Simulation summary

Compound; Symmetry; Case; Functional; Result
MnP4O11; P21/c; at 300 K; r2SCAN+U; isochoric heat capacity 1.89 MJ/(m³ K)
CoSO4·H2O; C2/c; at 300 K; r2SCAN+U; isochoric heat capacity 2.40 MJ/(m³ K)
Nd2Co(SO4)2(TeO3)2; #2; at a temperature of 300 K; r2SCAN+U; isochoric heat capacity 2.04 MJ/(m³ K)
calcite calcium carbonate; -; at a temperature of 300 K; r2SCAN; "isochoric heat capacity 2.15 MJ/(m³ K); cubic forces at classical thermal displacements percent of harmonic 14"
Ga2MoO6; #136; at a temperature of 300 K; r2SCAN; isochoric heat capacity 3.00 MJ/(m³ K)
Ba3Rh(CN)3; P63/m; at 300 K; r2SCAN; isochoric heat capacity 1.48 MJ/(m³ K)